With r²SCAN, we obtain for tetragonal ScSbTe (P4/nmm) a (ρλ)_c of 106.2 10⁻¹⁶ Ω m². Calculations on tetragonal CuMgSrSi$_2$ (I$\bar{4}$m2) (lattice fixed to that of SrMgAuSi$_2$) with r²SCAN yield a (ρλ)_c of 23.04 10⁻¹⁶ Ω m². With r²SCAN, we obtain for tetragonal Zn$_3$ZrSc$_2$ (P4/mmm) a (ρλ)_c of 24.38 10⁻¹⁶ Ω m².